Simulation summary

Within DFT-r2SCAN, LaTa2Ge2 (space group I4/mmm, tetragonal) is found to have an energy above the hull (EAH) of 21 meV atom⁻¹, an E_coh of 6.12 eV/atom, a DOS at the Fermi level of 0.32 per eV per atom, a band value of the electronic specific heat coefficient of 3.80 mJ/(mol K²), a ρ_calc of 10.36 g/cc and an energy of formation including the spin-orbit interaction of -0.597 eV/atom.

Within r²SCAN+rVV10, Cd4TeSe2S (space group I-42m, tetragonal) is found to have a CV at 50 K of 88.0 J/(mol K), a CV at 100 K of 145.6 J/(mol K), a CV at 200 K of 181.6 J/(mol K), a CV at 298 K of 191.2 J/(mol K), a CV at 600 K of 197.6 J/(mol K) and a CV at 1000 K of 198.4 J/(mol K).

Within DFT-r2SCAN, Nb4W2Ga3C3 (space group C2/c, monoclinic) is found to have an energy above the hull (EAH) of 49 meV atom⁻¹, an E_coh of 6.49 eV/atom, a DOS at the Fermi level of 0.39 per eV per atom, a band value of the electronic specific heat coefficient of 11.2 mJ/(mol K²), a ρ_calc of 9.74 g/cc and an energy of formation including the spin-orbit interaction of -0.399 eV/atom.

Rh3PtGa2 (space group P2/m, monoclinic) was studied in DFT-r2SCAN, where its energy above the hull (EAH) equals 15 meV atom⁻¹, its E_coh equals 5.12 eV/atom, its DOS at the Fermi level equals 0.67 per eV per atom, its band value of the electronic specific heat coefficient equals 9.54 mJ/(mol K²), its ρ_calc equals 12.75 g/cc and its energy of formation including the spin-orbit interaction equals -0.500 eV/atom.